First-principles data

r²SCAN gives Hf2Sn2C (space group P-3m1) a density of 9.76 g/cc, an energy above the lowest-energy combination of other phases of 204 meV atom⁻¹, a crystal binding energy relative to isolated atoms of 5.83 eV per atom and a D(E_F) of 0.74 per eV per atom.

r2SCAN+rVV10 gives Hg2GeSe4 (space group I-4) a K/μ of 2.13, a longitudinal speed of sound of 2.97 km/s, a shear wave velocity of 1.60 km/s, a v_m of 1.78 km/s, a Debye characteristic temperature of 178 K and a κ_min of 0.39 W/(m K).